{"compound": "Nb₃TaAsP₃", "space_group": "Pmm2", "method": "MACE-MPA-0 (machine-learned potential)", "unit cell volume [Å³]": 128.0, "number of formula units Z": 1}
{"compound": "As₂Te₃", "space_group": "P2₁/c", "method": "HSE06+D3", "volume of the conventional unit cell [Å³]": 546.4, "number of atoms in the cell": 20}
{"compound": "HfTi3N2", "space_group": "Amm2", "method": "r²SCAN+rVV10", "unit-cell volume [Å³]": 155.6, "number of formula units Z": 2}
{"compound": "Nb₄SiC₃ MAX phase", "method": "r2SCAN", "cell volume (Z = 2) [Å³]": 201.3}
{"compound": "GaCdY", "space_group": "Cmcm", "method": "PBEsol", "unit-cell volume [Å³]": 259.1, "number of formula units Z": 4, "volume per atom [Å³]": 21.59}
{"compound": "Ni6InPdSn3Sb", "space_group": "Pmm2", "method": "vdW-DF2", "volume of the unit cell (12 atoms) [Å³]": 227.0}
{"compound": "C₁₂H₂₄As₂Te₂", "space_group": "P1̄", "method": "r²SCAN+D3(BJ)", "volume of the conventional unit cell (Z = 1) [Å³]": 421.1}
{"compound": "HgAs₂", "space_group": "P3̄m1", "method": "PBEsol", "unit cell volume (Z = 1) [Å³]": 66.95}